Simulation summary

According to r2SCAN+U and HSE06, BaCoSe2O8 (R-3) has a band center of the strongest IR absorption of 842 cm-1, an intensity of the strongest IR band of 1950 km/mol, a sum of IR intensities of 5000 km/mol and a highest polar longitudinal optical phonon frequency of 902 cm-1. According to r2SCAN, ZnCdO2 (P3m1) has a band center of the strongest IR absorption of 320 cm-1, an intensity of the strongest IR band of 1083 km/mol, a sum of IR intensities of 2195 km/mol and a highest polar longitudinal optical phonon frequency of 571 cm-1. According to r2SCAN and HSE06, RuLiF6 (R-3) has a band center of the strongest IR absorption of 631 cm-1, an intensity of the strongest IR band of 987 km/mol, a sum of IR intensities of 2759 km/mol and a highest polar longitudinal optical phonon frequency of 729 cm-1.